Formula, Space group, System, Method, Remark, Result
theta-aluminium oxide, "C2/m, #12", hafnium–hafnium complex (Hf_Al–Hf_Al), PBE0, the host may rearrange around Hf_Al–Hf_Al(-2), association energy for Hf_Al[−1] + Hf_Al[−1] ⇌ (Hf_Al–Hf_Al)[−2] (isolated defects minus complex) 0.74 eV
monoclinic hafnium dioxide, "P2_1/c, #14", sulfur–oxygen complex (S_O–O_i), HSE06, S_O–O_i(0) has rearranged away from the named sites, association energy for S_O[0] + O_i[0] ⇌ (S_O–O_i)[0] (isolated defects minus complex) 1.99 eV